Simulation summary

Calculations on the sodium osmium chloride NaOsCl6 (space group R-3) with r2SCAN+rVV10 yield a density of 3.65 g/cm^3, an E_compound − E_competing phases of 15 meV atom⁻¹ and a cohesion energy of 3.25 eV atom⁻¹. Calculations on the scandium titanium iron silicide Sc2TiFe3Si3 (space group Ima2) with DFT (PBE) yield a maximum magnetic moment on an individual atom of 1.00 Bohr magnetons, a magnetic polarization J of 0.00 T and a magnitude of the spin polarisation P at the Fermi energy of 0.0 %. With r2SCAN meta-GGA, we obtain for the zirconium iridium boride Zr2Ir6B (space group Fm-3m) a density of 17.01 g/cm^3, an E_compound − E_competing phases of -131 meV atom⁻¹, a cohesion energy of 7.59 eV atom⁻¹ and a DOS at E_F of 0.36 per eV per atom. With r2SCAN meta-GGA, we obtain for Ag2CuF4 (space group C2/m) a density of 6.55 g/cm^3, an E_compound − E_competing phases of 35 meV atom⁻¹ and a cohesion energy of 3.31 eV atom⁻¹. With DFT (PBE), we obtain for LiIn2AlS5 (space group P21) a cohesion energy of 3.64 eV atom⁻¹. With r2SCAN+rVV10, we obtain for intermetallic Zr2Co (space group I4/mcm) a density of 7.26 g/cm^3, an E_compound − E_competing phases of 46 meV atom⁻¹, a cohesion energy of 5.81 eV atom⁻¹ and a DOS at E_F of 0.87 per eV per atom. Calculations on rock-salt ZrC (space group Fm-3m) (biaxial ε_∥ = +3%, (001) plane) with DFT (PBEsol) (remark: without LO-TO splitting) yield a maximum zone-center phonon frequency (no LO-TO splitting) of 480 cm⁻¹. As measured, unstrained ZrC (Fm-3m) has a zone-centre TO phonon of 13 THz (zone-centre optical mode, TO and LO not distinguished). Calculations on intermetallic CoPt2Cu (space group Pmmm) with DFT (PBEsol) yield a calculated band gap E_g of 0.00 eV. With r2SCAN meta-GGA, we obtain for the silver cadmium oxide Ag2CdO4 (space group P-1) a formation enthalpy of -0.32 eV atom⁻¹. With PBE+D3(BJ), we obtain for a sheet of TaS2 (space group R-3m) (1 layer) an energy of cleavage of 0.56 J/m^2. With r2SCAN meta-GGA, we obtain for IrSbAs (space group P21/c) a mean atomic volume of 20.0 Å³ per atom. Calculations on TiNbRu2 (space group R-3m) with DFT (PBE) yield a mean atomic volume of 15.3 Å³ per atom. With DFT (PBEsol), we obtain for CrB-type NbB (space group Cmcm) a lowest optical phonon frequency at Γ (imaginary shown as negative) of 227.3 cm⁻¹, a dimensionless electron–phonon coupling λ_el-ph of 0.231 and an electron mean free path λ (300 K) of 17.04 nm. With r2SCAN+rVV10, we obtain for SiC2F5 (space group P-1) a formation enthalpy of -2.39 eV atom⁻¹. Calculations on the lead iron oxide PbFe2O4 (space group P1) with r2SCAN+U yield a net spin moment of 0.00 μB/atom. Calculations on the aluminum titanium oxide Al2Ti2O7 (space group Cm) with r2SCAN meta-GGA yield a density of 3.76 g/cm^3 and a cohesion energy of 6.58 eV atom⁻¹.